First-principles data

DFT (r2SCAN) run on GaLuO6Te (space group P312) finished: distance between the nearest tellurium and oxygen atoms = 1.93 Å, distance between the nearest gallium and oxygen atoms = 1.98 Å, distance between the nearest lutetium and oxygen atoms = 2.25 Å
r2SCAN+rVV10 run on P63/mmc InSe(0001) on C2/m As2Te3(100) finished: work of interfacial separation = 0.180 J/m², minimum atom–atom distance between film and substrate = 3.54 Å, interfacial dipole energy = 0.0494 eV